Task: estimate the r²SCAN+rVV10 result for IrSiSe in P2_1/c.
Answer: unit cell volume (Z = 4) 206.4 Å³

Task: estimate the r²SCAN+SOC result for Au2ZnSiS2Se2 in C2.
Answer: unit cell volume (Z = 2) 356.3 Å³

Task: estimate the r²SCAN+rVV10 result for Y2PtSe2 in R-3m.
Answer: unit cell volume (hexagonal axes) 414.6 Å³ and number of formula units Z 3

Q: What does MACE-MPA-0 (machine-learned potential) give for PuPt2Si2 in P4/nmm (remark: not the ground state)?
A: The unit cell volume is 177.0 Å³, the number of atoms in the cell is 10 and the volume per atom is 17.70 Å³.

Q: What does MACE-MPA-0 (machine-learned potential) give for Sr2Pd2Mg in C2/c?
A: The unit cell volume (20 atoms) is 528.9 Å³ and the volume per atom is 26.45 Å³.

Task: estimate the PET-OMat-S (machine-learned potential) result for CoPtNi in Imm2.
Answer: unit cell volume (6 atoms) 75.41 Å³ and volume per atom 12.57 Å³

Q: What does SevenNet-l3i5 (machine-learned potential) give for cubic antiperovskite Sr3PbO?
A: The unit cell volume is 142.3 Å³, the number of formula units Z is 1 and the volume per atom is 28.45 Å³.

Q: What does PET-OMat-S (machine-learned potential) give for Cs4KH5 in R-3m?
A: The unit cell volume (hexagonal axes) is 935.8 Å³ and the number of formula units Z is 3.

Q: What does r2SCAN give for palmierite-type Ba3Nb2O8?
A: The unit cell volume (hexagonal axes, Z = 3) is 678.9 Å³.

Q: What does r2SCAN give for tetragonal TiRh?
A: The unit cell volume is 29.44 Å³ and the number of formula units Z is 1.

Q: What does MACE-MPA-0 (machine-learned potential) give for Si5C3 in R3m?
A: The unit cell volume (hexagonal axes, Z = 3) is 293.8 Å³ and the volume per atom is 12.24 Å³.

Q: What does rev-vdW-DF2 give for HgPSe2S in P-1?
A: The unit cell volume (Z = 2) is 247.4 Å³.

Task: estimate the SevenNet-0 (machine-learned potential) result for MgZn3S4 in R3m.
Answer: unit cell volume (hexagonal axes) 502.0 Å³ and number of formula units Z 3

Q: What does HSE06 give for Cs2MgI3Cl in Immm?
A: The unit cell volume is 591.5 Å³ and the number of formula units Z is 2.

Q: What does HSE12s give for SrMoIr in P4/nmm?
A: The unit cell volume (Z = 2) is 143.9 Å³.

Task: estimate the PBEsol result for Hg4S2SeTe in P3m1 (remark: doubtful).
Answer: unit cell volume 228.8 Å³ and number of formula units Z 1

Task: estimate the MACE-MPA-0+D3(BJ) (machine-learned potential) result for W2Se3Te in C2/m.
Answer: unit cell volume 523.8 Å³ and number of formula units Z 4

Task: estimate the r²SCAN+U result for ZnScVO4 in C2/m.
Answer: unit cell volume (Z = 4) 314.4 Å³ and volume per atom 11.23 Å³

Q: What does r²SCAN+rVV10 give for K4GeSe4 in Pnma?
A: The unit cell volume is 1164 Å³ and the number of atoms in the cell is 36.

Task: estimate the PBE result for Ca4Ni3C5 in C2/m.
Answer: unit cell volume 376.8 Å³ and number of atoms in the cell 24

Task: estimate the PBEsol result for InGa5As6 in P3m1.
Answer: unit cell volume 282.7 Å³ and number of formula units Z 1

Task: estimate the r²SCAN+rVV10 result for Cd3ZnO4 in Pmn2_1.
Answer: unit cell volume 237.6 Å³ and number of atoms in the cell 16

Q: What does r2SCAN give for K2B4N4S in P6_3/mmc?
A: The unit cell volume (Z = 2) is 376.0 Å³.

Q: What does HSE06 give for AgAlSiS4 in C2?
A: The unit cell volume is 931.8 Å³ and the number of formula units Z is 6.

Q: What does PBE give for Mg3Cr6Pt5Cd in R3m?
A: The unit cell volume (hexagonal axes) is 862.2 Å³ and the number of formula units Z is 3.

Task: estimate the r2SCAN result for PdSb2O6 in P-31m.
Answer: unit cell volume 110.7 Å³ and number of formula units Z 1

Task: estimate the r²SCAN+rVV10 result for holmium oxide bromide (HoOBr) in P4/ncc.
Answer: unit cell volume (Z = 20) 1286 Å³

Task: estimate the mBEEF result for K2AcSbTe4 in P2/m.
Answer: unit cell volume 313.2 Å³ and number of atoms in the cell 8

Q: What does r2SCAN give for U2N2S in P-3m1 (remark: doubtful)?
A: The unit cell volume is 85.15 Å³ and the number of atoms in the cell is 5.

Q: What does r2SCAN give for Ba(OH)2·H2O in Pm?
A: The unit cell volume is 84.24 Å³ and the number of atoms in the cell is 8.

Q: What does LDA give for A15 Mo3Ga in Pm-3n?
A: The unit cell volume is 116.2 Å³ and the number of atoms in the cell is 8.

Q: What does SevenNet-0 (machine-learned potential) give for KCaNb2O6 in Cmmm?
A: The unit cell volume is 263.1 Å³ and the number of atoms in the cell is 20.